barite-type calcium sulfate in Pnma, no. 62 by HSE06 -> theoretical least direct gap 8.17 eV, theoretical band gap with spin-orbit coupling 8.14 eV
yttrium zirconate in Fd3̄m, no. 227 by r2SCAN0 -> theoretical least direct gap 5.64 eV, density 5.50 g/cm³, energy above competing phases 52 meV/atom